{"formula": "LaFe4Al8", "sg": "I4/mmm", "case": "(101) surface, ending in LaFe2Al2 over Al", "xc": "r2SCAN", "work function φ [eV]": 3.38}
{"formula": "NdRh3C", "sg": "Pm-3m", "case": "(111) surface, ending in half a plane of C over NdRh3", "xc": "r2SCAN", "work function φ [eV]": 4.07}
{"formula": "Ni3SrGe2", "sg": "P6_3/mmc, no. 194", "case": "(10-11) face, top layer Ni, then SrNi (out of SrNiGe) and Ge", "xc": "r2SCAN", "work function φ [eV]": 3.23}
{"formula": "NiPt3Si4", "sg": "P21/m", "case": "(100) surface, ending in Si over Si and Ni2Pt2", "xc": "r2SCAN", "work function φ [eV]": 4.98}
{"formula": "SnMo2Ti2C3", "sg": "P6_3/mmc, no. 194", "case": "(0001) face", "xc": "r2SCAN", "work function φ [eV]": 4.72}
{"formula": "SbTe2", "sg": "P-3m1, no. 164", "case": "(20-21) face", "xc": "r2SCAN+rVV10", "work function φ [eV]": 4.79}
{"formula": "ReSc3O", "sg": "C2/m, no. 12", "case": "(10-1) face", "xc": "r2SCAN", "work function φ [eV]": 2.91}
{"formula": "Ga10ZnLa2", "sg": "I4/mmm, no. 139", "case": "(100) face, top layer Ga10ZnLa2, then Ga10ZnLa2", "xc": "r2SCAN", "work function φ [eV]": 4.09}
{"formula": "Mn4YLaGe4", "sg": "P4/mmm, no. 123", "case": "(100) face, top layer YMn2Ge2, then LaMn2Ge2", "xc": "r2SCAN", "work function φ [eV]": 4.17}
{"formula": "MnPd5Zn2", "sg": "I4/mmm", "case": "(100) surface", "xc": "r2SCAN", "work function φ [eV]": 4.57}
{"formula": "NdCuBi2", "sg": "P4/nmm", "case": "(101) surface", "xc": "r2SCAN+rVV10", "work function φ [eV]": 4.23}
{"formula": "cobalt disulfide", "sg": "Pnnm, no. 58", "case": "(210) face", "xc": "r2SCAN+rVV10", "work function φ [eV]": 5.24}
{"formula": "Nb6RuPd", "sg": "Pm-3", "case": "(111) surface, ending in 3 Nb over Ru", "xc": "r2SCAN", "work function φ [eV]": 3.65}
{"formula": "Sn3Sc5", "sg": "P6_3/mcm, no. 193", "case": "(10-11) face, top layer Sc, then Sn", "xc": "r2SCAN", "work function φ [eV]": 3.47}
{"formula": "Ru3Bi3O11", "sg": "Pn-3, no. 201", "case": "(111) face", "xc": "r2SCAN", "work function φ [eV]": 5.21}
{"formula": "Ga2RuCa", "sg": "R-3m, no. 166", "case": "(11-20) face, 6.3 Å slab", "xc": "r2SCAN", "work function φ [eV]": 3.94}
{"formula": "ZrHf", "sg": "P-6m2, no. 187", "case": "(11-22) face", "xc": "r2SCAN", "work function φ [eV]": 3.60}
{"formula": "tau-Ni20Ti3B6", "case": "(111) face, spin-unpolarized", "xc": "r2SCAN", "work function φ [eV]": 4.70}
{"formula": "W8Nb", "sg": "R-3, no. 148", "case": "(01-12) face", "xc": "r2SCAN", "work function φ [eV]": 4.09}
{"formula": "RhNiBa2", "sg": "R3m, no. 160", "case": "(0001) face, top layer Ba, then NiRh", "xc": "r2SCAN+rVV10", "work function φ [eV]": 2.62}
{"formula": "Al3Cu2NiZr3", "sg": "P-62m, no. 189", "case": "(10-10) face, 11.2 Å slab", "xc": "BEEF-vdW", "work function φ [eV]": 3.58}
{"formula": "Sr2Ga2Ge", "sg": "C2/m", "case": "(001) surface, 10.5 Å film", "xc": "vdW-DF-cx", "work function φ [eV]": 2.05}
{"formula": "strontium digallide", "sg": "P6/mmm, no. 191", "case": "(0001) face, top layer Sr, then 2 Ga", "xc": "r2SCAN", "work function φ [eV]": 3.13}
{"formula": "CdBa", "sg": "Pm-3m, no. 221", "case": "(110) face, 11.7 Å slab", "xc": "TASK", "work function φ [eV]": 1.87}